rVV10 gives Sn2BiSbSe5 [R3m] a volume of the unit cell (hexagonal axes) of 801.8 Å³ and a number of formula units Z of 3. rVV10 gives PtS2O8 [C2/m] a volume of the unit cell (Z = 2) of 293.3 Å³. r2SCAN+U+rVV10 gives BeMnWBr7 [C222_1] a volume of the unit cell (40 atoms) of 1182 Å³. hybrid DFT (HSE06) predicts that CdZn4SSe4 [I-4m2] has a volume of the unit cell of 471.0 Å³, a number of formula units Z of 2 and a volume per atom of 23.55 Å³. SevenNet-l3i5 (machine-learned potential) gives Zr3RhNi2 [P4/mmm] a volume of the unit cell (Z = 1) of 103.1 Å³. r2SCAN+rVV10 gives W8Se9S16 [P-3] a volume of the unit cell (Z = 1) of 675.8 Å³ and a volume per atom of 20.48 Å³. DFT (r2SCAN) gives Ag8Cd [I4/mmm] a volume of the unit cell (Z = 2) of 316.5 Å³. CHGNet 0.3.0 (machine-learned potential) predicts that InVO3 [R32] has a volume of the unit cell (hexagonal axes, 30 atoms) of 360.9 Å³. SevenNet-0+D3(BJ) (machine-learned potential) gives LiZrRuAs [F-43m] a volume of the unit cell (Z = 4) of 239.6 Å³. DFT (r2SCAN) gives Nb2FeB2 [P4/mbm] a volume of the unit cell of 114.3 Å³ and a number of formula units Z of 2. MACE-MPA-0 (machine-learned potential) predicts that CaSrTi2O6 [Amm2] has a volume of the unit cell of 243.6 Å³ and a number of formula units Z of 2. DFT-PBEsol predicts that ruthenium diselenide [Pa-3] has a volume of the unit cell of 207.9 Å³, a number of formula units Z of 4 and a volume per atom of 17.32 Å³. optB88-vdW predicts that Pb2SnSiCl12 [C2] has a volume of the unit cell (32 atoms) of 948.0 Å³ and a volume per atom of 29.63 Å³. DFT (r2SCAN) gives dilead chromate oxide [C2/m] a volume of the unit cell (Z = 4) of 519.7 Å³. MACE-MPA-0 (machine-learned potential) gives Hf2ZrTiO8 [P-42m] a volume of the unit cell of 132.5 Å³, a number of formula units Z of 1 and a volume per atom of 11.04 Å³. GFN1-xTB (tight binding) gives cubic gallium mononitride a volume of the unit cell (8 atoms) of 103.2 Å³. DFT-PBE predicts that Li4Rh2CdPb [R3m] has a volume of the unit cell (hexagonal axes, Z = 3) of 388.6 Å³. vdW-DF predicts that C14H14PtO16 [P-1] has a volume of the unit cell of 453.3 Å³, a number of atoms in the cell of 45 and a volume per atom of 10.07 Å³. DFT-PBEsol predicts that VCoNiSi3 [R3m] has a volume of the unit cell (hexagonal axes) of 232.1 Å³ and a number of formula units Z of 3. PET-OMAD-S (machine-learned potential) predicts that PbSiGe2 [R3m] has a volume of the unit cell (hexagonal axes) of 313.0 Å³ and a number of atoms in the cell of 12. DFT (r2SCAN) predicts that BaHo4Si5O17 [P2_1/m] has a volume of the unit cell (54 atoms) of 714.4 Å³. DFT-PBEsol predicts that rock-salt SrSe [Fm-3m] has a volume of the unit cell (8 atoms) of 238.5 Å³. hybrid DFT (HSE06) predicts that Na2SnSe2 [P-3m1] has a volume of the unit cell (Z = 1) of 133.4 Å³ and a volume per atom of 26.67 Å³. hybrid DFT (HSE06) gives Sn3Ge12Si [R3m] a volume of the unit cell (hexagonal axes) of 1196 Å³, a number of atoms in the cell of 48 and a volume per atom of 24.93 Å³.